First-principles data

According to r2SCAN+DMFT at 600 K with a fixed double counting, SrNi2GeAs in I4mm has a magnetic ions' share of the states at the poorer edge of the gap by DMFT, taken as 0 if there is no gap or a wide band sets it of 0.00 % and an electronic heat capacity coefficient by DMFT of 8.95 mJ/(mol K²).